First-principles data

DFT (PBEsol) run on InCaI3 in Cmcm finished: unit cell volume = 751.9 Å³, number of formula units Z = 4, volume per atom = 37.60 Å³
SevenNet-l3i5 (machine-learned potential) run on AlGa2InO6 in R3 finished: cell volume V (hexagonal axes, 30 atoms) = 312.3 Å³
DFT (r2SCAN) run on BiGeAsO6 in P312 finished: volume of the conventional unit cell (9 atoms) = 106.5 Å³
DFT (PBE) run on RhGdF6 in R-3 finished: unit cell volume (hexagonal axes) = 414.5 Å³, number of atoms in the cell = 24
DFT (r2SCAN) run on Al5Sb3Se3 in Pmm2 finished: unit cell volume (Z = 1) = 313.2 Å³
DFT (PBEsol) run on ZnCdSe2 in P3m1 finished: volume of the unit cell = 100.9 Å³, number of formula units Z = 1
r²SCAN+rVV10 run on Bi2PbTe2 in R-3m finished: conventional cell volume (hexagonal axes, 15 atoms) = 503.7 Å³
r²SCAN+D3(BJ)-ATM run on In7As2Sb5 in R3m finished: volume of the conventional unit cell (hexagonal axes) = 1380 Å³, number of formula units Z = 3
rVV10 run on ordered Zr0.75Ti0.25S2 in R-3m finished: conventional cell volume (hexagonal axes) = 820.8 Å³, number of atoms in the cell = 36
DFT (r2SCAN) run on Bi2PbCs2 in Ibam finished: cell volume V = 1043 Å³, number of formula units Z = 4, volume per atom = 52.14 Å³
DFT (PBEsol) run on cubic VC finished: unit cell volume = 69.72 Å³, number of formula units Z = 4, volume per atom = 8.715 Å³
r²SCAN+rVV10 run on ZrO4C in Pnma finished: cell volume V (Z = 4) = 304.3 Å³